[r2SCAN+rVV10 with HSE06 band edges] monoclinic BiSb₃Se₆ (#11), Sb-site vacancy, site 2e at 0.59 0.25 0.64: transition level ε(+/3−) measured from the VBM = 0.17 eV, transition level ε(+/3−) measured down from the CBM = 0.65 eV
[HSE06] monoclinic Sn₅(BF₄)F₉ (#14), substitutional Be impurity at the B site: transition level ε(+/−) measured from the VBM = 1.68 eV, transition level ε(+/−) measured down from the CBM = 3.24 eV
[HSE06] monoclinic gallium orthovanadate (#12), substitutional Si impurity at the vanadium site: transition level ε(0/−) measured from the VBM = 1.27 eV, transition level ε(0/−) measured down from the CBM = 2.44 eV
[r2SCAN with HSE06 band edges] monoclinic CsAu₂F₇ (#15), F-site vacancy, site 8f at 0.13 0.03 0.05: transition level ε(+/0) measured from the VBM = 1.71 eV, transition level ε(+/0) measured down from the CBM = 2.30 eV, transition level ε(0/−) measured from the VBM = 3.16 eV, transition level ε(0/−) measured down from the CBM = 0.85 eV
[r2SCAN+rVV10 with HSE06 band edges] PrOBr (P4/nmm), Br on O's site (remark: further charges may be stable; 4f levels left out): transition level ε(+/0) measured from the VBM = 4.80 eV, transition level ε(+/0) measured down from the CBM = 0.73 eV
[r²SCAN] zincite (zinc monoxide), substitutional N impurity at the O site (remark: the host may rearrange around N_O(+3)): transition level ε(3+/0) measured from the VBM = -0.55 eV
[r2SCAN with HSE06 band edges] ternary skutterudite Ge₃Ir₂S₃ (#148), substitutional O impurity at the S site, site 18f at 0.03 0.19 0.83: transition level ε(0/−) measured from the VBM = 1.25 eV, transition level ε(0/−) measured down from the CBM = 0.34 eV, transition level ε(−/2−) measured from the VBM = 1.40 eV, transition level ε(−/2−) measured down from the CBM = 0.19 eV
[r2SCAN+rVV10 with HSE06 band edges] tetragonal KCdSb (#129), substitutional In impurity at the Cd site (remark: further charges may be stable): transition level ε(+/0) measured from the VBM = 0.36 eV, transition level ε(+/0) measured down from the CBM = 0.01 eV
[r2SCAN with HSE06 band edges] Hf2N2S (Immm), S on N's site: transition level ε(+/0) measured from the VBM = 2.71 eV, transition level ε(+/0) measured down from the CBM = 0.49 eV, transition level ε(0/−) measured from the VBM = 2.76 eV, transition level ε(0/−) measured down from the CBM = 0.45 eV, transition level ε(−/2−) measured from the VBM = 2.85 eV, transition level ε(−/2−) measured down from the CBM = 0.35 eV
[r2SCAN with HSE06 band edges] wolframite indium orthoniobate, Nb-site vacancy (remark: further charges may be stable): transition level ε(0/−) measured from the VBM = 2.10 eV, transition level ε(0/−) measured down from the CBM = 2.71 eV
[r2SCAN with HSE06 band edges] Zn2As2O7 (C2/c), Mo on As's site, site 8f at 0.07 0.48 0.87: transition level ε(+/0) measured from the VBM = 3.20 eV, transition level ε(+/0) measured down from the CBM = 0.99 eV
[HSE06] GeSiS4 (I-4), Dy on Ge's site (remark: 4f levels left out): transition level ε(3+/−) measured from the VBM = 0.99 eV, transition level ε(3+/−) measured down from the CBM = 2.58 eV
[r2SCAN with HSE06 band edges] rhombohedral SrZr₄(PO₄)₆ (#148), Sr-site vacancy (remark: further charges may be stable): transition level ε(−/2−) measured from the VBM = 1.86 eV, transition level ε(−/2−) measured down from the CBM = 4.55 eV
[DD-RSH-CAM] monoclinic Zn₂Sn₂AsP₃ (#5), Zn-site vacancy: transition level ε(2+/+) measured from the VBM = 0.50 eV, transition level ε(2+/+) measured down from the CBM = 0.96 eV
[DD-RSH-CAM] orthorhombic Mg₈B₅N₁₀I (#74), substitutional C impurity at the N site, site 16j at 0.14 0.12 0.1: transition level ε(0/−) measured from the VBM = 3.11 eV, transition level ε(0/−) measured down from the CBM = 2.26 eV
[HSE06] tetragonal BeCN₂ (#119), substitutional Al impurity at the Be site: transition level ε(+/−) measured from the VBM = 3.08 eV, transition level ε(+/−) measured down from the CBM = 1.93 eV